Crystal; Method; Band gap pressure coefficient [meV/GPa]; Calculated band-gap deformation potential dE_g/d ln V [eV]; Calculated direct-gap volume deformation potential a_V [eV]; Bulk modulus B [GPa]
half-Heusler SnCoV; r2SCAN meta-GGA; 3.8; -0.63; -1.49; 163